| Compound | Space group | Functional | Result |
|---|---|---|---|
| FNa2Te2Y | Cmmm, #65 | PET-MAD-S 1.6 (machine-learned potential) | volume of the conventional unit cell 342.2 Å³; number of formula units Z 2 |
| CoHfMnRh | F-43m, #216 | PBEsol | volume of the conventional unit cell (16 atoms) 228.9 Å³; volume per atom 14.31 Å³ |
| CGe3Pb2Si2 | Pm, #6 | r²SCAN | volume of the conventional unit cell 182.1 Å³; number of atoms in the cell 8 |
| C3H7NO2 | P-1 | r²SCAN+D3(BJ) | volume of the conventional unit cell 230.8 Å³; number of formula units Z 2 |